InCl [Cmcm, no. 63] by r2SCAN+rVV10 shifted to the HSE06 gap → refractive index n<sub>a</sub> at 589 nm 2.61, refractive index n<sub>b</sub> at 589 nm 2.83, refractive index n<sub>c</sub> at 589 nm 3.13
tetragonal NaNbO<sub>3</sub> [P4/mbm, no. 127] by r2SCAN shifted to the HSE06 gap → refractive index for 589 nm light polarised normal to the c axis 2.33, refractive index n<sub>c</sub> at 589 nm 2.32
BiTaO<sub>4</sub> [Pnc2, no. 30] by r2SCAN shifted to the HSE06 gap → refractive index n<sub>a</sub> at 589 nm 2.46, refractive index n<sub>b</sub> at 589 nm 2.35, refractive index n<sub>c</sub> at 589 nm 2.22
Sr2NiSbO6 [I4/m] by r2SCAN+U shifted to the HSE06 gap → refractive index for 589 nm light polarised normal to the c axis 4.03, refractive index n<sub>c</sub> at 589 nm 3.41
Ba2TbAg5S6 [C2/m] by r2SCAN shifted to the HSE06 gap → refractive index n<sub>b</sub> at 589 nm 2.64, principal refractive index at 589 nm (29° from a) 2.70, refractive index (589 nm, 35° from c) 2.74
TlGaAl<sub>2</sub>Cl<sub>8</sub> [P-3m1, no. 164] by r2SCAN+rVV10 shifted to the HSE06 gap → refractive index for 589 nm light polarised normal to the c axis 1.68, refractive index n<sub>c</sub> at 589 nm 1.74
MgMnV2O6 [Cm] by r2SCAN+U shifted to the HSE06 gap → refractive index at 589 nm nearly normal to the ac plane 1.81, refractive index (589 nm, 4° from c) 1.90, index of refraction at 589 nm approximately perpendicular to the bc-plane 2.09
NH<sub>4</sub>(HBr)Br [Imm2, no. 44] by r2SCAN+rVV10 shifted to the HSE06 gap → refractive index n<sub>a</sub> at 589 nm 1.60, refractive index n<sub>b</sub> at 589 nm 1.60, refractive index n<sub>c</sub> at 589 nm 1.86
Cs<sub>3</sub>CeDy<sub>3</sub>Se<sub>8</sub> [R-3m, no. 166] by r2SCAN+rVV10 shifted to the HSE06 gap → refractive index for 589 nm light polarised normal to the c axis 2.64, refractive index n<sub>c</sub> at 589 nm 2.29
La<sub>2</sub>ScTiO<sub>6</sub> [P2<sub>1</sub>/c, no. 14] by r2SCAN+U shifted to the HSE06 gap → refractive index n<sub>a</sub> at 589 nm 2.27, refractive index along c* at a wavelength of 589 nm 2.29, refractive index n<sub>b</sub> at 589 nm 2.32
C<sub>12</sub>H<sub>18</sub>N<sub>6</sub>O [C2/c, no. 15] by r2SCAN+rVV10 shifted to the HSE06 gap → n (λ = 589 nm, E nearly ⊥ ab) 1.53, refractive index n<sub>b</sub> at 589 nm 1.83, principal refractive index at 589 nm (10° from a) 2.06
Ba<sub>2</sub>BeSb<sub>2</sub> [Ibam, no. 72] by r2SCAN+rVV10 shifted to the HSE06 gap → refractive index n<sub>a</sub> at 589 nm 3.67, refractive index n<sub>b</sub> at 589 nm 3.76, refractive index n<sub>c</sub> at 589 nm 3.67
TbOCl [P4/nmm] by r2SCAN shifted to the HSE06 gap → refractive index for 589 nm light polarised normal to the c axis 2.03, refractive index n<sub>c</sub> at 589 nm 1.98
CrVO<sub>3</sub> [C2, no. 5] by r2SCAN+U shifted to the HSE06 gap → refractive index n<sub>b</sub> at 589 nm 2.40, refractive index along a* (λ = 589 nm) 2.44, refractive index n<sub>c</sub> at 589 nm 2.52
Li<sub>3</sub>Mn<sub>2</sub>O<sub>5</sub> [P-1, no. 2] by r2SCAN+U shifted to the HSE06 gap → refractive index for 589 nm light polarised at an angle of 34° to the b-axis 2.13, principal refractive index at 589 nm (5° from a) 2.28, refractive index (589 nm, 49° from c) 2.35
BaTe<sub>3</sub>O<sub>7</sub> [P2<sub>1</sub>/c, no. 14] by r2SCAN shifted to the HSE06 gap → principal refractive index at 589 nm (47° from a) 2.06, refractive index n<sub>b</sub> at 589 nm 2.09, refractive index (589 nm, 16° from c) 2.17
Ca<sub>2</sub>YAgTe<sub>4</sub> [P2/m, no. 10] by r2SCAN shifted to the HSE06 gap + spin-orbit coupling → principal refractive index at 589 nm (45° from a) 3.07, refractive index n<sub>b</sub> at 589 nm 3.10, refractive index (589 nm, 26° from c) 3.19
C12H12Br6N6Re [P-1] by r2SCAN+rVV10 shifted to the HSE06 gap → principal refractive index at 589 nm (30° from a) 1.81, n (λ = 589 nm, E nearly ⊥ ab) 2.07, refractive index for 589 nm light polarised at an angle of 24° to the b-axis 2.16
Rb<sub>2</sub>NiCrS<sub>4</sub> [Fddd, no. 70] by r2SCAN+rVV10 shifted to the HSE06 gap → refractive index n<sub>a</sub> at 589 nm 3.80, refractive index n<sub>b</sub> at 589 nm 2.28, refractive index n<sub>c</sub> at 589 nm 2.33
Ca<sub>2</sub>BiNbO<sub>6</sub> [Cmc2<sub>1</sub>, no. 36] by r2SCAN shifted to the HSE06 gap → refractive index n<sub>a</sub> at 589 nm 2.04, refractive index n<sub>b</sub> at 589 nm 1.99, refractive index n<sub>c</sub> at 589 nm 2.09
InSbO<sub>4</sub> [P2<sub>1</sub>/c, no. 14] by r2SCAN shifted to the HSE06 gap → principal refractive index at 589 nm (29° from a) 2.01, refractive index (589 nm, 18° from c) 2.01, refractive index n<sub>b</sub> at 589 nm 2.03
LaSiP<sub>3</sub> [P2<sub>1</sub>/c, no. 14] by r2SCAN shifted to the HSE06 gap → refractive index (589 nm, 16° from c) 3.58, refractive index n<sub>b</sub> at 589 nm 3.87, principal refractive index at 589 nm (20° from a) 3.97
KMo<sub>2</sub>S<sub>4</sub> [P2, no. 3] by r2SCAN shifted to the HSE06 gap → refractive index n<sub>c</sub> at 589 nm 2.67, refractive index n<sub>a</sub> at 589 nm 3.13, refractive index n<sub>b</sub> at 589 nm 3.38
MnF4 [P42/mnm] by r2SCAN+U+rVV10 shifted to the HSE06 gap → refractive index for 589 nm light polarised normal to the c axis 1.82, refractive index n<sub>c</sub> at 589 nm 1.67
NiVAsO<sub>6</sub> [P-31c, no. 163] by r2SCAN+U shifted to the HSE06 gap → refractive index for 589 nm light polarised normal to the c axis 2.72, refractive index n<sub>c</sub> at 589 nm 2.53
BaCu3F9 [Amm2] by r2SCAN shifted to the HSE06 gap → refractive index n<sub>a</sub> at 589 nm 2.24, refractive index n<sub>b</sub> at 589 nm 0.06, refractive index n<sub>c</sub> at 589 nm 1.41
Li3Mn2USe6 [C2/m] by r2SCAN shifted to the HSE06 gap → refractive index n<sub>a</sub> at 589 nm 2.35, refractive index n<sub>b</sub> at 589 nm 2.41, refractive index along c* at a wavelength of 589 nm 2.47
C<sub>16</sub>H<sub>16</sub>N<sub>2</sub> [P2<sub>1</sub>/c, no. 14] by r2SCAN+rVV10 shifted to the HSE06 gap → refractive index (589 nm, 37° from c) 1.64, refractive index n<sub>b</sub> at 589 nm 1.95, principal refractive index at 589 nm (50° from a) 2.44
Ba2LaRuO6 [C2/m] by r2SCAN shifted to the HSE06 gap → refractive index n<sub>b</sub> at 589 nm 2.33, refractive index n<sub>c</sub> at 589 nm 2.35, refractive index along a* (λ = 589 nm) 2.38
SrNbO2N [Ima2] by r2SCAN shifted to the HSE06 gap → refractive index n<sub>a</sub> at 589 nm 2.79, refractive index n<sub>b</sub> at 589 nm 3.00, refractive index n<sub>c</sub> at 589 nm 2.45
SnW(PO4)2 [C2/m] by r2SCAN+U shifted to the HSE06 gap → refractive index n<sub>b</sub> at 589 nm 1.98, principal refractive index at 589 nm (34° from a) 2.04, refractive index (589 nm, 36° from c) 2.10
K<sub>2</sub>NaZnH<sub>5</sub> [I4/mcm, no. 140] by r2SCAN shifted to the HSE06 gap → refractive index for 589 nm light polarised normal to the c axis 1.73, refractive index n<sub>c</sub> at 589 nm 1.76